First-principles data

With AM05, we obtain for CsCl-type lithium auride (space group Pm-3m) a unit cell volume of 28.80 Å³ and a number of atoms in the cell of 2.
Calculations on TbAuGa (space group P63/mmc) with r2SCAN meta-GGA yield a volume of the unit cell (Z = 2) of 125.1 Å³.